Calculated properties

| crystal | space group | case | functional | result |
|---|---|---|---|---|
| cubic Laves phase HfZn2 | - | (001) biaxial strain, ε = +1.6% | DFT-PBEsol | resistivity times mean free path, ρλ (along c) 11.91 10⁻¹⁶ Ω m²; energy relative to the unstrained cell 5.463 meV/atom; mean in-plane stress, positive in tension 3.363 GPa |
| B2 PdCu | Pm-3m | -2.4% biaxial strain in the (001) plane | DFT-PBEsol | resistivity times mean free path, ρλ (along c) 9.094 10⁻¹⁶ Ω m²; energy relative to the unstrained cell 3.830 meV/atom; mean in-plane stress, positive in tension -1.485 GPa |
| C15 HfW2 | - | -0.5% uniaxial strain parallel to [111] | DFT-PBEsol | resistivity times mean free path, ρλ (along c) 14.44 10⁻¹⁶ Ω m²; energy relative to the unstrained cell 0.395 meV/atom; uniaxial stress, positive in tension -1.395 GPa |
| rutile-type rhodium dioxide | - | pressure: 1.5 GPa | DFT-r2SCAN | resistivity times mean free path, ρλ (along c) 12.22 10⁻¹⁶ Ω m² |
| tetragonal iridium dioxide (IrO2) | P4_2/mnm, no. 136 | (001) biaxial strain, ε = -2.4% | DFT-PBEsol | resistivity times mean free path, ρλ (along c) 14.23 10⁻¹⁶ Ω m²; energy relative to the unstrained cell 19.16 meV/atom; mean in-plane stress, positive in tension -12.78 GPa |
| hexagonal tantalum phosphide (TaP) | P-6m2, no. 187 | - | DFT-PBEsol | resistivity times mean free path, ρλ (along c) 38.27 10⁻¹⁶ Ω m² |
| trigonal Cu2Al3 | P-3m1, no. 164 | (0001) biaxial strain, ε = -2% | DFT-PBEsol | resistivity times mean free path, ρλ (along c) 14.52 10⁻¹⁶ Ω m²; energy relative to the unstrained cell 10.32 meV/atom; mean in-plane stress, positive in tension -5.898 GPa |
| tetragonal dihafnium silicide (Hf2Si) | I4/mcm, no. 140 | - | DFT-PBEsol | resistivity times mean free path, ρλ (along c) 11.01 10⁻¹⁶ Ω m² |
| hexagonal close-packed magnesium metal | - | - | DFT-r2SCAN | resistivity times mean free path, ρλ (along c) 9.710 10⁻¹⁶ Ω m² |
| trigonal ZrTi2C3 | P-3m1, no. 164 | - | DFT-PBEsol | resistivity times mean free path, ρλ (along c) 22.66 10⁻¹⁶ Ω m² |
| elemental silver (Ag) | - | (001) biaxial strain, ε = +0.75% | DFT-r2SCAN | resistivity times mean free path, ρλ (along c) 8.508 10⁻¹⁶ Ω m² |
| TiB2 | P6/mmm | on the lattice of ZrB2 | DFT-PBEsol | resistivity times mean free path, ρλ (along c) 26.68 10⁻¹⁶ Ω m² |
| tetragonal Ag2BC2 | I4/mmm, no. 139 | lattice parameters set to Sc2BC2 values | DFT-PBEsol | resistivity times mean free path, ρλ (along c) 12.00 10⁻¹⁶ Ω m² |